First-principles data

cubic GaAs, nitrogen substituting for arsenic next to tin substituting for gallium | HSE06 | Eb (positive means attraction) for p-type limit, EF = Ev -0.04 eV | Eb (positive means attraction) for EF = Ev + Eg/2 -0.04 eV | Eb (positive means attraction) for n-type limit, EF = Ec 0.50 eV | Eb (positive means attraction) for neutral defects 0.28 eV
zircon-type HfSiO4, fluorine substituting for oxygen next to lanthanum substituting for hafnium | PBE0 | Eb (positive means attraction) for F_O¹⁺ + La_Hf⁰ → (F_O-La_Hf)¹⁺ 0.40 eV | Eb (positive means attraction) for F_O¹⁺ + La_Hf¹⁻ → (F_O-La_Hf)⁰ 0.66 eV
m-ZrO2, germanium substituting for zirconium next to a fluorine interstitial defect | HSE06 (remark: Ge_Zr–F_i can rearrange into a lower defect; the host may rearrange around F_i(0); F_i can rearrange into a lower defect) | Eb (positive means attraction) for neutral defects 0.58 eV
monoclinic HfO2 in P2_1/c, calcium substituting for hafnium next to zirconium substituting for hafnium | HSE06 | Eb (positive means attraction) for Ca_Hf²⁻ + Zr_Hf⁰ → (Ca_Hf-Zr_Hf)²⁻ 0.05 eV